First-principles data

| compound | space group | method | mean Al-site bond distance (CN = 6) [Å] |
|---|---|---|---|
| Al2BiO5 | C2/c | r2SCAN meta-GGA | 1.938 |